First-principles data

La₂Ga₂Si (C2/m, No. 12) by r²SCAN → formation energy per atom -0.76 eV/atom